Computed values

When AlAsO<sub>4</sub> in P-42<sub>1</sub>m is calculated with HSE, the calculated band gap is 3.5 eV.
When GaScN<sub>2</sub> in P4/nmm (lattice fixed to that of ScAlN<sub>2</sub>) is calculated with vdW-DF, the calculated band gap is 0.4 eV.
When Ti<sub>5</sub>Sb in Cmmm is calculated with HSE, the calculated band gap is 0.0 eV.
We ran LDA on IrRbLiKH<sub>6</sub> in F-43m and found that its calculated band gap is 3.6 eV.
We ran DD-r²SCANH on Al<sub>2</sub>Ag<sub>2</sub>Se<sub>3</sub>S in C2 and found that its calculated band gap is 2.8 eV.
We ran r²SCAN+U on CaMn2Si4O12 in P1 and found that its calculated band gap is 1.0 eV.
We ran HSE on Ti<sub>2</sub>PtTe<sub>6</sub> in P-31m and found that its calculated band gap is 0.0 eV.
We ran LDA on HgCdS<sub>2</sub> in P3m1 (ε<sub>biax</sub> = +2.4% in the (0001) plane) (remark: doubtful: the gap is so narrow that the bands may be crossed or inverted) and found that its calculated band gap is 0.1 eV.